DFT results

Formula, Space group, Theory, Result
tetragonal Al₈CuPt₃, #139, r²SCAN, cell volume (Z = 2) 404.2 Å³
Ge7C, P3m1, GGA-PBEsol, cell volume 322.4 Å³; number of formula units Z 2
orthorhombic PbTa₃, #63, HSE, cell volume (16 atoms) 305.5 Å³; volume per atom 19.10 Å³
NaTiO2, R-3m, DFT-LDA, cell volume (hexagonal axes) 148.6 Å³; number of formula units Z 3